Simulation summary

Crystal  Space group  Method  Result
cubic CoPt$_7$  Fm-3m, cubic  r2SCAN  cell volume V 478.4 Å³; number of formula units Z 4; volume per atom 14.95 Å³
orthorhombic Sc$_6$Fe$_2$Pt  Immm, orthorhombic  r2SCAN  cell volume V (Z = 4) 702.0 Å³
tetragonal BaSrZr$_2$O$_6$  P4/mmm, tetragonal  r2SCAN  cell volume V 145.7 Å³; number of formula units Z 1; volume per atom 14.57 Å³
CuAg  Pmma  SevenNet-0 (machine-learned potential)  cell volume V 59.77 Å³; number of atoms in the cell 4; volume per atom 14.94 Å³
PbZnTe2  P-4m2  PET-MAD-S 1.6+D3(BJ) (machine-learned potential)  cell volume V 146.1 Å³; number of formula units Z 1; volume per atom 36.51 Å³
tetragonal perovskite lead titanium oxide  -  PBEsol  cell volume V 62.93 Å³; number of atoms in the cell 5
rhombohedral ScLuS$_3$  R-3c, rhombohedral  PBE  cell volume V (hexagonal axes, Z = 6) 709.5 Å³
tetragonal silicon disulfide (SiS$_2$)  P4$_2$/nmc, tetragonal  HSE06+D3  cell volume V 120.2 Å³; number of atoms in the cell 6
monoclinic SnGeS$_2$Se$_2$  C2/m, monoclinic  LDA  cell volume V 263.6 Å³; number of atoms in the cell 12
trigonal In$_3$Ga$_2$AlN$_6$  P3m1, trigonal  GFN1-xTB (tight binding)  cell volume V (12 atoms) 178.9 Å³
monoclinic Ta$_{10}$AgAu  C2/m, monoclinic  HSE06  cell volume V 428.9 Å³; number of formula units Z 2
3C-silicon carbide  F-43m, cubic  MS2  cell volume V 83.10 Å³; number of atoms in the cell 8